PET-OMat-S (machine-learned potential) run on HfTaSi2 in No. 123 finished: unit-cell volume (4 atoms) = 72.09 Å³, volume per atom = 18.02 Å³
r2SCAN+rVV10 run on Nd2CuSbSe5 in No. 62 finished: unit-cell volume = 881.3 Å³, number of atoms in the cell = 36